Simulation summary

tetragonal TiAl3(112)/4H SiC(11-20) stack by r2SCAN+rVV10 (remark: this method failed a lab check: work of separation) => separation work 3.00 J/m²
Ag6ZnF12 (R-3, #148) by HSE => calculated electronic band gap 0.00 eV
Ge2BrF4 (C2) by r2SCAN+rVV10 shifted to the HSE06 gap => refractive index n_b at 589 nm 1.80, principal refractive index at 589 nm (20° from a) 1.81, RI at 589 nm (31° from the c axis) 1.86
Fe3Sb4O6F6 (R3m, #160) by r2SCAN+U => O 2p electron count per atom (filled states) 5.1, occupied O 2p band centre relative to the VBM -5.07 eV, F 2p electron count per atom (filled states) 5.7, occupied F 2p band centre relative to the VBM -4.94 eV